Calculated properties

[DFT (r2SCAN)] IrMn4Ta (F-43m, no. 216): average volume of tantalum atoms by Bader partitioning = 14.5 Å^3, average volume of manganese atoms by Bader partitioning = 11.5 Å^3, average volume of iridium atoms by Bader partitioning = 21.0 Å^3
[DFT (r2SCAN)] Pt4Pd5V (C2/m, no. 12): elastic constant C46 = -18.5 GPa
[DFT (r2SCAN)] GaCs6O3 (Immm, no. 71): V/N = 63 A^3/atom
[DFT (r2SCAN)] Ti2CN (R-3m): bulk modulus = 281 GPa
[DFT (r2SCAN)] W2La2C3 (C2/m, no. 12): plasma energy = 3.16 eV, r.m.s. Fermi speed = 4.49 ×10⁵ m/s, product of resistivity and mean free path = 23.0 ×10⁻¹⁶ Ω m², ħω_p,min = 2.60 eV, max. plasma freq. = 3.70 eV, ρ × λ (best axis) = 18.3 ×10⁻¹⁶ Ω m²
[DFT (PBEsol)] Cr3B2(101) slab (P4/mbm, no. 127), 8.9 Å film (remark: doubtful: the cells may be in different spin or electronic states, so their differences needn't come from the stated change): surface formation energy = 4.1 J/m^2
[hybrid DFT (HSE06)] ordered ZnSe0.25S0.75 (P-43m, no. 215), selenium vacancy: transition level (2+/0) above E_v = 1.53 eV, transition level (2+/0) below E_c = 1.53 eV, acceptor level (0/-) above E_v = 2.81 eV, acceptor level (0/-) below E_c = 0.25 eV, double acceptor level (-/2-) above E_v = 2.88 eV, double acceptor level (-/2-) below E_c = 0.18 eV
[r2SCAN+rVV10] PaCe2Ba3P6 (C2/m, no. 12): local magnetic moment on Ce = 0.59 Bohr magnetons, local magnetic moment on Pa = -0.03 Bohr magnetons
[HSEsol] hcp Hf (P63/mmc), +0.5% biaxial strain in the (10-10) plane: density of states within about 0.2 eV of the Fermi energy = 0.495 states/eV per atom, mean Fermi speed = 5.460 10⁵ m/s, strain energy per atom = 0.622 meV atom⁻¹, average in-plane stress (tensile positive) = 0.975 GPa
[DFT (r2SCAN)] Mn5Cr3 (Cmmm, no. 65): average volume of chromium atoms by Bader partitioning = 14.0 Å^3, average volume of manganese atoms by Bader partitioning = 14.6 Å^3
[hybrid DFT (HSE06)] Ga7Cu8SbO16 (P1, no. 1): calculated band gap = 1.8 eV
[DFT (r2SCAN)] YAg2F6 (Immm): avg. Bader charge (Ag) = 1.08 e, avg. Bader charge (Y) = 2.41 e, avg. Bader charge (F) = -0.76 e